Calculated properties

Task: estimate the DFT (LDA) result for Zr5Mo2Ge2C6 (space group P6_3/mmc, No. 194).
Answer: conventional cell volume 393.0 Å³, number of atoms in the cell 30 and volume per atom 13.10 Å³

Task: estimate the DFT-r2SCAN result for PbTa2O6 (space group P-31m, No. 162).
Answer: conventional cell volume (Z = 1) 130.8 Å³

Q: What does PET-OMat-S (machine-learned potential) give for Zr6In2N (space group P4/mmm)?
A: The conventional cell volume is 182.4 Å³ and the number of formula units Z is 1.

Q: What does B3LYP give for LiIn (space group Fd-3m)?
A: The conventional cell volume is 330.9 Å³ and the number of atoms in the cell is 16.

Q: What does r2SCAN+rVV10 give for LiCaI3 (space group R-3, No. 148)?
A: The conventional cell volume (hexagonal axes, 30 atoms) is 1054 Å³ and the volume per atom is 35.13 Å³.

Task: estimate the DFT-r2SCAN result for SrSc2ThO6 (space group P4/mmm, No. 123).
Answer: conventional cell volume (Z = 1) 131.7 Å³ and volume per atom 13.17 Å³

Task: estimate the DFT-r2SCAN result for Sr5CaAl2O8F2 (space group Fmm2, No. 42).
Answer: conventional cell volume 991.4 Å³, number of formula units Z 4 and volume per atom 13.77 Å³

Q: What does r2SCAN+rVV10 give for Tl2PbBe2F8 (space group R-3m, No. 166)?
A: The conventional cell volume (hexagonal axes, Z = 3) is 561.6 Å³ and the volume per atom is 14.40 Å³.

Task: estimate the DFT-r2SCAN result for La3PS2 (space group Immm, No. 71).
Answer: conventional cell volume 316.1 Å³ and number of formula units Z 2

Task: estimate the rigid-ion Morse (force field) result for MgSc2SnO6 (space group P-3m1, No. 164).
Answer: conventional cell volume (Z = 1) 126.3 Å³

Q: What does PBEsol+D3(BJ) give for Li3Sb (space group Fm-3m)?
A: The conventional cell volume (Z = 4) is 254.9 Å³ and the volume per atom is 15.93 Å³.

Q: What does r2SCAN+D3(BJ) give for NbPtS4 (space group P-3m1)?
A: The conventional cell volume (Z = 1) is 115.5 Å³.